First-principles data

r²SCAN+rVV10 predicts that V2MoTe5Se (Cm) has a Bader partial charge averaged over V sites of 1.14 e, a Bader partial charge averaged over Mo sites of 0.80 e, a Bader partial charge averaged over Te sites of -0.46 e and a Bader partial charge averaged over Se sites of -0.76 e.
r²SCAN+rVV10 predicts that Na2(NH3)3BC3N3 (Cmc21) has an E_f of -0.31 eV atom⁻¹.
r²SCAN+rVV10 gives Sr6AlSb2 (P-62m) a DOS at EF of 0.32 per eV per atom.
MACE-MPA-0 (machine-learned potential) predicts that Cr3B2 (P4/mbm) has a C44 of 222.6 GPa, a Poisson's ratio νH in the Hill approximation of 0.231, a speed of sound (longitudinal, polycrystalline) of 9.307 km s⁻¹, a transverse elastic wave velocity in the polycrystal of 5.503 km s⁻¹ and a ΘD (elastic) of 876.5 K.
SOGGA predicts that Ba2Co2SiGe (Imma) (remark: doubtful: it includes the strain energy of another functional's geometry) has an E_f of -0.46 eV atom⁻¹.
r2SCAN predicts that Nb3Ga2 on diamond(001) has an interfacial energy per unit area (γ_int) of 4.41 J/m^2.
r2SCAN gives Ca2Cu3Al (P63/mmc) a C_abs/V of a small sphere in water (400–700 nm) of 26 μm²/μm³ and a C_abs/V of a small sphere in water (700–1350 nm) of 4.6 μm²/μm³.
r²SCAN + spin-orbit coupling gives BaCaTe2 (C2/m) a depth of the split-off band below the valence-band maximum of 0.83 eV, a SOC-induced valence-band spin splitting of 0.00 meV, a linear-in-k valence-band spin-splitting parameter of 0.00 eV Å, a conduction-band spin splitting of 0.00 meV and a conduction band spin splitting parameter αc of 0.00 eV Å.
r2SCAN predicts that Y8Pd2Ag (C2/m) has a Weiss constant θ of 40 K.
r2SCAN gives Ca19Ag8N7 (Fm-3m) a shear modulus G of 22.0 GPa, a Young modulus of 57.2 GPa, a Poisson coefficient of 0.30, a mass density of 3.77 g/cm3, a bulk modulus (K) of 47.7 GPa and a universal anisotropy of 0.18.
r2SCAN predicts that La2Ni3CuGe4 (P-4m2) has an imaginary part of the dielectric constant due to interband transitions at 0.5 eV of 53, an imaginary part of the dielectric constant due to interband transitions at 0.75 eV of 38, an imaginary part of the dielectric constant due to interband transitions at 1 eV of 25, an imaginary part of the dielectric constant due to interband transitions at 1.25 eV of 18, an imaginary part of the dielectric constant due to interband transitions at 1.5 eV of 15 and an imaginary part of the dielectric constant due to interband transitions at 2 eV of 11.
HSE06 gives YCm5N6 (C2/m) a theoretical energy gap of 0.00 eV.